With DFT-PBEsol, we obtain for PbGe<sub>3</sub> (Cm) a unit cell volume of 643.4 Å³ and a number of formula units Z of 6.